DFT (r2SCAN) gives UNi₄Sn (F-43m) an average partial charge on uranium by Bader partitioning of 1.28 e, an average partial charge on nickel by Bader partitioning of -0.35 e and an average partial charge on tin by Bader partitioning of 0.13 e. DFT (r2SCAN) predicts that a (01-18) slab of Ge₃Te₄ (R-3m) has a work function Φ of 4.53 eV. hybrid DFT (HSE06) predicts that Li₃GaF₆ (Ia-3) has a calculated direct gap Eg^dir of 9.17 eV. DFT (r2SCAN) gives Na₂Fe₂OSe₂ (I4/mmm) an E_above_hull of 59 meV/atom, a cohesion energy of 3.82 eV per atom and a theoretical density of 4.51 g/cm3. DFT (r2SCAN) predicts that V4WMo4 (I4/mmm) has a zz component of the V electric-field-gradient tensor in its principal axis system of 0.61 ×10²¹ V/m², an asymmetry parameter of the electric field gradient at V of 0.73, a magnitude of CQ(V) of 0.767 MHz, a max. NQR freq. (V) of 0.155 MHz, a zz component of the W electric-field-gradient tensor in its principal axis system of -2.53 ×10²¹ V/m² and an asymmetry parameter of the electric field gradient at W of 0.00. r²SCAN shifted to the HSE06 gap gives CdThTeO₆ (P-31c) a direct absorption edge (α = 1 μm⁻¹) of 5.10 eV, a calculated absorption onset energy minus bandgap of 0.50 eV, a direct absorption edge (α = 10 μm⁻¹) of 6.03 eV, an absorption coefficient at 589 nm from direct transitions of 0.00 per μm and an ideal PCE at 0.5 μm absorber thickness (direct transitions only) of 0.0 %. DFT (r2SCAN) gives GdRhTe (F-43m) an average spin moment per Gd atom including induced moments of 7 μ_B. hybrid DFT (HSE06) gives K₂CdFeO₄ (I-4) a magnitude of the largest Fe magnetic moment within atomic spheres of 3.06 μ_B and a magnitude of the largest O magnetic moment within atomic spheres of 0.11 μ_B. DFT (r2SCAN) predicts that ZnCo₂O₄ (R3m) has a Λ at κ_cum/κL = 0.5 (r2SCAN phonon BTE, 300 K) of 130.2 nm, a four-phonon scattering rate of heat-carrying phonons normalized to their total rate at 300 K (Boltzmann equation, r2SCAN functional) of 4.1 % and a r2SCAN-calculated κph/CLTE at T = 300 K of 3.42 MW/m. WC gives Co9Ag7 (P3m1) (remark: doubtful: it includes the strain energy of another functional's geometry) an E_f of 0.31 eV per atom. DFT (r2SCAN) gives BaBe13 (Fm-3c) an ε2^inter(0.5 eV) of 51, an ε2^inter(0.75 eV) of 36, an ε2^inter(1 eV) of 27, an ε2^inter(1.25 eV) of 40, an ε2^inter(1.5 eV) of 24 and an ε2^inter(2 eV) of 17. DFT (r2SCAN) predicts that W₂Ni₂₁B₆ (Fm-3m) has a calculated energy band gap of 0.00 eV. r²SCAN+U predicts that AgMgCrF₆ (P-31c) has a centroid of the Ag-projected phonon DOS of 83 cm⁻¹, a centroid of the Mg-projected phonon DOS of 341 cm⁻¹, a centroid of the Cr-projected phonon DOS of 338 cm⁻¹ and a centroid of the F-projected phonon DOS of 309 cm⁻¹. DFT (r2SCAN) gives a dilute Si dopant in ScPd₂Ga (Fm-3m) (remark: it replaces Ga) a solution energy E_sol at solute saturation of 0.54 eV and a relaxation volume ΔV_rel of -2.1 Å³ per solute atom. r²SCAN with HSE06 band edges gives a Tb-site vacancy (V_Tb) in LiTbSe₂ (R-3m) (remark: further charges may be stable) an unpaired electron count excluding 4f shells at charge +1 of 0.00, an unpaired electron count excluding 4f shells at charge -2 of 1 and an unpaired electron count excluding 4f shells at charge -3 of 0.00. DFT (r2SCAN) gives VW2Pt8 (C2/m) an E_f of -0.34 eV per atom.